compound & symmetry & theory & result \\
\hline
PuHfO3 & Pnma, no. 62 & r²SCAN & energy separation to the next valence band of the same spin 0.00 eV \\
Tl2UBr6 & P-1, no. 2 & r2SCAN+rVV10 shifted to the HSE06 gap & long-wavelength limit of the optical refractive index n∞ 1.95; electronic part of the relative permittivity (εel) 3.81; RI at 589 nm 2.00; optical anisotropy Δn in the long-wavelength limit 0.030; Δn at 589 nm 0.034; Abbe number (νd) 27 \\